Computed values

1. TaRu5Si4 in P4/mmm, +1.5% biaxial strain in the (110) plane, other dimensions held: PBEsol+DMFT electronic specific heat coefficient C_el/T 8.47 mJ/(mol K²)
2. TaV3B4 in Cm, Imm2 order: PBEsol+DMFT electronic specific heat coefficient C_el/T 6.752 mJ/(mol K²)
3. TaWFe4 in P-3m1: PBEsol+DMFT electronic specific heat coefficient C_el/T 39.054 mJ/(mol K²)
4. MgLaNi2P2 in P-3m1: PBEsol+DMFT electronic specific heat coefficient C_el/T 8.358 mJ/(mol K²)
5. ZrCoNiSi2 in I-4m2, -1% uniaxial strain along [001]: PBEsol+DMFT electronic specific heat coefficient C_el/T 17.350 mJ/(mol K²)
6. MoAlGe in P3212: PBEsol+DMFT electronic specific heat coefficient C_el/T 5.607 mJ/(mol K²)
7. CaFe2C2 in Fddd: PBEsol+DMFT electronic specific heat coefficient C_el/T 4.825 mJ/(mol K²)
8. NiSi2P3 in Imm2, -1.5% uniaxial strain along [001]: PBEsol+DMFT electronic specific heat coefficient C_el/T 4.212 mJ/(mol K²)